Computed values

1. SrMn$_{4}$(PO$_{4}$)$_{6}$ (C2): r2SCAN+U unit cell volume 882.7 Å³, number of formula units Z 2
2. BaPdSb$_{2}$ (Cmcm): r2SCAN meta-GGA volume of the conventional unit cell (16 atoms) 455.7 Å³, volume per atom 28.48 Å³
3. MnCrTe2 (P-3m1): r2SCAN meta-GGA unit cell volume (4 atoms) 96.24 Å³
4. MnFeSn$_{4}$ (I422): SevenNet-0 (machine-learned potential) conventional cell volume 230.2 Å³, number of formula units Z 2
5. L10 PtNi (P4/mmm): OFR2 conventional cell volume 25.80 Å³, number of formula units Z 1
6. Y$_{2}$W$_{3}$O$_{12}$ (R32): r2SCAN meta-GGA unit-cell volume (hexagonal axes) 1104 Å³, number of formula units Z 3
7. Ag$_{6}$N$_{2}$O$_{6}$SeS (R3): GGA-PBEsol cell volume (hexagonal axes) 690.5 Å³, number of atoms in the cell 48
8. Zr2CN (R-3m): r2SCAN meta-GGA unit cell volume (hexagonal axes) 302.2 Å³, number of formula units Z 6
9. K$_{2}$MoF$_{5}$ (P4/mmm): PET-OMat-S (machine-learned potential) (remark: not the ground state) unit cell volume (Z = 1) 163.4 Å³
10. Al5P4As (I-4): GGA-PBEsol unit-cell volume (20 atoms) 419.7 Å³
11. IrCoSi$_{4}$ (P4/mmm): GGA-PBE unit cell volume 85.01 Å³, number of atoms in the cell 6
12. β-H$_{2}$NiO$_{2}$: rev-vdW-DF2 volume of the conventional unit cell (5 atoms) 38.02 Å³, volume per atom 7.605 Å³
13. CuCr$_{4}$VS$_{8}$ (F$\bar{4}$3m): r2SCAN meta-GGA unit cell volume 991.8 Å³, number of atoms in the cell 56, volume per atom 17.71 Å³
14. Sr$_{2}$SbBr (I4$_{1}$/amd): PET-MAD-S 1.6 (machine-learned potential) volume of the unit cell (16 atoms) 587.0 Å³
15. Sr$_{2}$CoO$_{2}$Cl$_{2}$ (I4/mmm): HISS volume of the conventional unit cell (Z = 2) 248.8 Å³
16. Be$_{3}$Al$_{2}$Si$_{6}$O$_{18}$ (P6/mcc): optB88-vdW unit-cell volume 690.8 Å³, number of formula units Z 2, volume per atom 11.91 Å³
17. CaZn$_{2}$Pb$_{2}$ (P4/nmm): GGA-PBE cell volume (10 atoms) 269.2 Å³
18. LiNi$_{2}$IrO$_{6}$ (R3): r2SCAN meta-GGA volume of the unit cell (hexagonal axes) 283.5 Å³, number of formula units Z 3, volume per atom 9.450 Å³
19. BaPd$_{2}$Sb$_{2}$ (I4/mmm): r2SCAN+rVV10 unit cell volume 245.7 Å³, number of formula units Z 2, volume per atom 24.57 Å³
20. HfTi$_{6}$Sn$_{4}$ (R$\bar{3}$m): r2SCAN meta-GGA volume of the unit cell (hexagonal axes) 639.5 Å³, number of atoms in the cell 33, volume per atom 19.38 Å³
21. Ac$_{3}$ThPSe$_{5}$ (Pmn2$_{1}$): r2SCAN+rVV10 cell volume V (20 atoms) 585.8 Å³
22. CrAl (Pm$\bar{3}$m): GGA-PBEsol (remark: not the ground state) unit cell volume 27.07 Å³, number of formula units Z 1, volume per atom 13.54 Å³
23. RbKPuF$_{6}$ (P$\bar{3}$1c): r2SCAN+U conventional cell volume (18 atoms) 391.9 Å³
24. Hf$_{3}$TiNi$_{4}$Ge$_{4}$ (I$\bar{4}$2m): r2SCAN meta-GGA unit cell volume 384.7 Å³, number of formula units Z 2
25. ZnAlSbTe (R3m): r2SCAN meta-GGA volume of the conventional unit cell (hexagonal axes) 348.8 Å³, number of formula units Z 3, volume per atom 29.07 Å³
26. Li$_{2}$CrZrS$_{4}$ (P2/m): r2SCAN meta-GGA volume of the unit cell 138.0 Å³, number of atoms in the cell 8, volume per atom 17.25 Å³
27. RbHSO$_{4}$ (P2$_{1}$/c): GGA-PBEsol unit-cell volume 409.8 Å³, number of atoms in the cell 28, volume per atom 14.64 Å³
28. SiB$_{3}$N$_{3}$H$_{4}$ (C2): r2SCAN+rVV10 volume of the conventional unit cell (Z = 2) 243.3 Å³
29. KBiS$_{2}$ (P$\bar{3}$m1): PET-OMAD-S (machine-learned potential) unit cell volume (Z = 1) 107.5 Å³, volume per atom 26.88 Å³
30. Sr$_{2}$YBiSe$_{5}$ (P$\bar{1}$): r2SCAN meta-GGA conventional cell volume (18 atoms) 564.1 Å³
31. Ga$_{2}$AlBAs$_{4}$ (P3m1): vdW-DF3-opt1 conventional cell volume 165.1 Å³, number of atoms in the cell 8, volume per atom 20.63 Å³
32. HfNb$_{2}$C$_{3}$ (P6$_{3}$/mmc): r2SCAN meta-GGA unit-cell volume 139.3 Å³, number of formula units Z 2